First-principles data

HSEsol+SOC gives Au3 Cu2 Sn1 (space group R32, #155) a calculated band gap of 0.00 eV. MS1 gives Ga2 Mg1 Se3 Te1 (space group P1, #1) a calculated band gap of 2.08 eV. r2SCANh predicts that Li1 Os1 Sn1 V1 (space group F$\bar{4}$3m, #216) has a calculated band gap of 0.97 eV. hybrid DFT (HSE06) predicts that TiS (titanium monosulfide) (space group I4$_{1}$md, #109) has a calculated band gap of 0.08 eV. hybrid DFT (HSE06) gives Ba1 Dy2 O5 Pd1 (space group P4/mbm, #127) (remark: 4f levels left out) a calculated band gap of 3.89 eV. HSEsol predicts that ZrPtIn (space group P-62m) has a calculated band gap of 0.00 eV. hybrid DFT (HSE06) predicts that Ag1 Cs5 O2 Te1 (space group P4/mmm, #123) has a calculated band gap of 2.26 eV. hybrid DFT (HSE06) gives Bi2 Mg2 Zn1 (space group P3m1, #156) a calculated band gap of 0.00 eV.